First-principles data

According to r2SCAN+U+V, NaVSe2 (space group R-3m) (element: V) has an average U value from linear response theory with r²SCAN of 5.33 eV and a r2SCAN linear-response inter-site V averaged over the ligands of 0.34 eV.